Simulation summary

According to r2SCAN meta-GGA, rhombohedral LaAlO₃ [#167] has an a-axis CTE at 300 K of 6.5 ppm/K, an axial thermal expansivity (1/b)(db/dT) at 300 K of 6.5 ppm/K and an αc(300 K) of 10.9 ppm/K. In the lab, it shows a linear thermal expansion coefficient of 10 10⁻⁶/K (pseudocubic perovskite, single crystal) and a linear thermal expansion coefficient of 10 10⁻⁶/K (rhombohedral perovskite, approximate value).
According to r2SCAN+U, NiCrO₄ [#63] (evaluated at temperature T = 300 K) has a third- to second-order force ratio F3/F2 in percent at classical thermal displacements of 14, a 4ph percentage of the scattering rate of heat-carrying modes of 5 and a tunnelling contribution as a percentage of thermal conductivity of 2.
According to r2SCAN meta-GGA, KMg(SO₄)₂ [#2] has a hole eff. mass (13° from [101̄]) of 1.3 m_e, a hole effective mass mh* at 13° from the b* axis of 10 m_e and a hole eff. mass (16° from [101]) of 18 m_e.
According to SCAN, La6Sn3N2 [I4/mmm] (remark: doubtful: it includes the strain energy of another functional's geometry) has a formation enthalpy of -1.17 eV atom⁻¹.
According to r2SCAN meta-GGA, the (011̄4) surface plane of Sc₃AgGa₂ [#164] has an E_surf of 1.29 J m⁻².
At the r2SCAN+rVV10 level, Sr₂CaAgN [#123] shows a density of states at the Fermi level of 0.54 per eV per atom.
According to r2SCAN+rVV10, GaTeSe₂ [#1] has a C11 of 66.9 GPa, a C12 of 9.9 GPa, a C13 of 4.3 GPa, a C22 of 25.4 GPa, a C23 of 19.9 GPa and a C33 of 58.7 GPa.
At the DFT (PBEsol) level, Hf₂ReZn [#225] shows a volume per atom of 17.3 A^3/atom.
According to r2SCAN+rVV10, HoSI [Pmmn] (at 300 K) has a median vg of heat-carrying phonons along the direction of lowest κ of 0.80 km s⁻¹ and a κ-weighted median phonon lifetime for transport along the least conductive direction of 14 ps.
At the r2SCAN meta-GGA level, TiGeO4 [Cmmm] (at 600 K) shows a phonon frequency at 50% of cumulative κ_lat (grain size 100 nm) of 176 cm^-1 and a phonon frequency at 90% of cumulative κ_lat (grain size 100 nm) of 403 cm^-1.
According to r2SCAN+rVV10, Sr₂CdAs₂ [#36] has a √⟨u²⟩ per Cartesian component for Sr at 298 K of 0.108 Å, a √⟨u²⟩ per Cartesian component for Cd at 298 K of 0.107 Å and a √⟨u²⟩ per Cartesian component for As at 298 K of 0.100 Å.
According to r2SCAN meta-GGA, Sc₄MgIr₅ [#123] has a shear modulus of elasticity of 87.2 GPa, an E-modulus of 224 GPa, a Poisson ratio (ν) of 0.29, a mass density of 12 g/cc, a bulk modulus under hydrostatic loading of 175 GPa and a universal elastic anisotropy index of 0.04.
According to r2SCAN meta-GGA, CaY₃Ir₈ [#160] has an interband ε2 at 0.5 eV of 68, an interband ε2 at 0.75 eV of 72, an interband ε2 at 1 eV of 57, an interband ε2 at 1.25 eV of 56, an interband ε2 at 1.5 eV of 49 and an interband ε2 at 2 eV of 34.
According to r2SCAN+rVV10, B1 CsH has a band gap pressure coefficient of -118 meV/GPa, a calculated bandgap volume deformation potential αV of 1.24 eV, a calculated aV (lowest direct gap) of 1.24 eV and a bulk modulus under hydrostatic loading of 10.5 GPa. When CsH (Fm-3m) is measured, the bulk modulus is 8 GPa (NaCl structure).
At the r2SCAN meta-GGA level, Li₄CaAs₂ [#166] shows a B0 of 42 GPa.
At the r2SCAN meta-GGA level, the (100) surface plane of SrYSe₂F [#129] (film thickness 6.1 Å) (remark: doubtful: it includes the strain energy of another functional's geometry) shows an E_surf of 0.91 J m⁻².
At the r2SCAN + SOC level, C₁₈H₁₇F₃N₂ [#2] shows a SOC-induced valence-band spin splitting of 0.00 meV, a valence-band spin-splitting constant of 0.00 eV Å, a spin splitting of the conduction band of 0.00 meV and a spin-splitting parameter α of the conduction band of 0.00 eV Å.
At the r2SCAN meta-GGA level, Zr₂CP [#194] shows a shear modulus of elasticity of 123 GPa, an E-modulus of 301 GPa, a Poisson ratio (ν) of 0.22, a mass density of 5.91 g/cc, a bulk modulus under hydrostatic loading of 179 GPa and a universal elastic anisotropy index of 0.14.
According to r2SCAN+rVV10, the (100) surface of ZrSe2S [P21/m] (ending in Se over Zr) has an E_surf of 0.38 J m⁻².
At the r2SCAN+rVV10 level, Ba4SbSe2 [I41/amd] shows a ρλ figure of merit along the worst transport axis of 126 ×10⁻¹⁶ Ω m² and a charge-current spin polarization Pj of 59 %.
According to r2SCAN meta-GGA, Cs₃Mg₂HgF₉ [#164] has an n-type DOS effective mass of 0.89 m_e, a CB effective density of states at 300 K of 2.1e+19 per cm³, an energy difference between the first and second conduction bands of 4.67 eV, a hole effective mass mp* of 6.6 m_e, a DOS effective mass m*_DOS (holes) of 15 m_e and a Nv at 300 K of 1.5e+21 per cm³.
According to HSE06 + SOC, the InAs₀.₇₅P₀.₂₅/InAs₀.₈₇₅P₀.₁₂₅ heterojunction, strained to GaSb (110) has a band offset CBM(InAs₀.₈₇₅P₀.₁₂₅) − CBM(InAs₀.₇₅P₀.₂₅) of -0.026 eV, a band offset VBM(InAs₀.₇₅P₀.₂₅) − VBM(InAs₀.₈₇₅P₀.₁₂₅) of -0.042 eV, a calculated energy gap of InAs₀.₇₅P₀.₂₅ of 0.391 eV and a calculated energy gap of InAs₀.₈₇₅P₀.₁₂₅ of 0.323 eV.
At the r2SCAN meta-GGA level, TiP2S6 [Fdd2] shows a band gap pressure coefficient of -63.3 meV/GPa, a calculated bandgap volume deformation potential αV of 0.70 eV, a calculated aV (lowest direct gap) of 0.73 eV and a bulk modulus under hydrostatic loading of 11.0 GPa.
At the r2SCAN meta-GGA level, Ca₂ScHfP₄ [#10] shows an electric field gradient Vzz at Sc of 0.38 ×10²¹ V/m², an EFG asymmetry parameter η at the Sc site of 0.95, a size of the Sc NMR quadrupolar coupling CQ of 2.00 MHz, a frequency of the uppermost Sc NQR line of 0.388 MHz, an electric field gradient Vzz at Hf of -3.08 ×10²¹ V/m² and an EFG asymmetry parameter η at the Hf site of 0.73.
According to r2SCAN meta-GGA, RhAsO4 [I41md] has a distance to the convex hull of 0.0 meV per atom, a cohesive energy per atom of 4.39 eV atom⁻¹ and a mass density of 6.70 g/cc.
According to r2SCAN meta-GGA, Ca₂PtZn₄Ge₃ [#115] has an electric field gradient Vzz at Ca of -1.16 ×10²¹ V/m², an EFG asymmetry parameter η at the Ca site of 0.25, a size of the Ca NMR quadrupolar coupling CQ of 1.14 MHz and a frequency of the uppermost Ca NQR line of 0.243 MHz.
At the r2SCAN meta-GGA level, ZrTiNi₂Cu₂Al₂ [#115] shows a Zr-4d N(EF) per eV per Zr atom of 0.76, a Ti-3d N(EF) per eV per Ti atom of 0.76, a Ni-3d N(EF) per eV per Ni atom of 0.46, a Cu-3d N(EF) per eV per Cu atom of 0.16 and an Al-3p N(EF) per eV per Al atom of 0.26.
According to r2SCAN+rVV10, the (101̄2) surface plane of Ba₃TeS₂ [#164] (outermost layer Ba₃TeS₂, subsurface Ba₃TeS₂, from the bulk band edges) has a surface IP of 4.18 eV.
According to HSE06+D3, 3R-InSe (uniaxial strain ∥ [11̄00]: +2%) has a mean transverse strain ε_trans of -0.553 %.
At the r2SCAN meta-GGA level, Ba₄Mg₃In [#123] shows a formation enthalpy of -0.17 eV atom⁻¹.
According to r2SCAN+rVV10, Si₂As₂O₇ [#2] has a me* (4° from [110]) of 0.94 m_e, a me* (4° from [11̄0]) of 2.2 m_e and an effective electron mass at 2° to the ab-plane normal of 5.8 m_e.
At the DFT (PBEsol) level, MgHfPb₂O₆ [#216] shows a formation enthalpy of -1.72 eV atom⁻¹.